compound  symmetry  method  remark  result
Pa₂Ru₃Ga  R3̄m  r2SCAN  -  total spin moment 0.00 μB per formula unit
Ba₁₅FeP₄₈  P1  r2SCANh  the magnetic order is undecided  total magnetic moment 4.00 μB per formula unit
cubic cesium germanium chloride  -  r2SCAN  -  net magnetic moment 0.00 μB per formula unit
BiZnPd2O6  Cccm  r2SCAN+rVV10  -  net moment per formula unit 0.00 μB
RbK₃Hg₄Sb₄Te₁₀Se₂  Pm  r2SCAN  -  magnetic moment 0.00 μB per formula unit
chalcopyrite-type zinc germanium phosphide  -  HSE06+D3  -  total magnetic moment 0.00 μB/formula unit
PtNO₂F₆  Cmmm  LDA  -  total spin moment per formula unit 0.66 μB
NaBa2La2AsS4  C2/m  r2SCAN  -  total spin moment per formula unit 0.00 μB
YZrRe₃Os  P6̄m2  r2SCAN  -  magnetic moment 0.00 μB per formula unit
CaHgPb₆  Fm3̄m  r2SCAN  -  net moment per formula unit 0.00 μB
NaSbO2  P21/m  HSE06+D3  -  net moment per formula unit 0.00 μB
ScZrFe₄  F4̄3m  r2SCAN  -  net magnetic moment 6.97 μB per formula unit
RbCu₂TaTe₂Se₂  Ama2  r2SCAN+rVV10  -  magnetic moment 0.00 μB/formula unit
HfFe₃B₂  P6/mmm  r2SCAN  -  magnetic moment 4.28 μB per formula unit
YCo₃Ti₂N₄  C2/m  r2SCAN  the magnetic order is undecided  total magnetization per formula unit 4.95 μ_B
WOs₃  P6₃/mmc  r2SCAN  -  magnetic moment 0.00 μB/formula unit
CsCrCl3  I4/mcm  r2SCAN  -  magnetic moment 4.0 μB per formula unit
YAlC  Cmcm  optB86b-vdW  -  magnetic moment 0.00 μB/formula unit
Na₄PdTi₃S₈  Pm  r2SCAN  -  total spin moment per formula unit 1.23 μB
HfVS₃Se  P3m1  rev-vdW-DF2  another spin order may be lower  total magnetization per formula unit 1.05 μ_B
EuPt₂Si₂  P4/nmm  r2SCAN  -  magnetic moment 0.00 μB/formula unit
Ni2Mo3O8  P63mc  r2SCAN+U  the magnetic order is undecided  magnetic moment 4.00 μB/formula unit
MgMnSi  P4/nmm  r2SCAN+rVV10  -  net magnetic moment 0.00 μB per formula unit
Ti₁₅VO₂₄  P1  r2SCAN+U  the magnetic order is undecided  total magnetic moment 0.00 μB/formula unit
HgMoAs2Se2  P3m1  r2SCAN+rVV10  -  total magnetic moment 0.00 μB/formula unit
Mn₃Co₄Si  Im3̄m  r2SCAN  -  net moment per formula unit 13.03 μB
Ti₅Co₃  P4/mmm  r2SCAN  -  net magnetic moment 1.94 μB/formula unit
Sc₂PbC MAX phase  -  r2SCAN+rVV10  -  total magnetization 0.00 μB per formula unit
Mn2Ni3Si3  Cmcm  r2SCAN  -  net moment per formula unit 0.00 μB
Rb₂ScInCl₆  Fm3̄m  r2SCAN+rVV10  -  magnetic moment 0.00 μB/formula unit
Y₂Mo₃Sn₄  Immm  r2SCAN  -  magnetic moment 0.00 μB per formula unit
CoFe  Cmmm  PBE  -  total spin moment 4.38 μB per formula unit